Formula & Symmetry & Method & Result \\
\hline
Tl$_{2}$S (thallium(I) sulfide) & Cmce & r2SCAN+rVV10 & volume of the unit cell (96 atoms) 2834 Å³ \\
SnCdSi$_{2}$O$_{6}$ & C2/c & SevenNet-0 (machine-learned potential) & volume of the unit cell 531.9 Å³; number of atoms in the cell 40 \\
9R lithium metal & - & vdW-DF & volume of the unit cell (hexagonal axes, 9 atoms) 180.7 Å³ \\
CsKP$_{3}$ & Fmmm & PBE & volume of the unit cell 1305 Å³; number of formula units Z 8 \\
HoRuB$_{4}$ & Pbam & r2SCAN & volume of the unit cell (24 atoms) 240.5 Å³; volume per atom 10.02 Å³ \\
C$_{30}$H$_{36}$Br$_{2}$N$_{2}$O$_{4}$ & P$\bar{1}$ & PET-OMAD-S+D3(BJ) (machine-learned potential) & volume of the unit cell (Z = 1) 659.1 Å³ \\
MnCo$_{3}$ & Pm$\bar{3}$m & PET-OMat-S (machine-learned potential) & volume of the unit cell (Z = 1) 41.33 Å³ \\
Cu2HgO4 & I41/amd & SevenNet-0 (machine-learned potential) & volume of the unit cell (28 atoms) 354.9 Å³ \\
Bi$_{2}$Sb$_{4}$Se$_{6}$Te$_{3}$ & C2/m & PET-MAD-S 1.6+D3(BJ) (machine-learned potential) & volume of the unit cell 882.0 Å³; number of atoms in the cell 30; volume per atom 29.40 Å³ \\
CrNi6Al & P4/mmm & MACE-MPA-0 (machine-learned potential) & volume of the unit cell (Z = 1) 89.63 Å³ \\
CaMg$_{2}$P$_{2}$ & I4/mmm & HSE06 & volume of the unit cell 213.4 Å³; number of atoms in the cell 10; volume per atom 21.34 Å³ \\
Hf$_{3}$HgN & Cmcm & r2SCAN & volume of the unit cell (Z = 4) 347.8 Å³ \\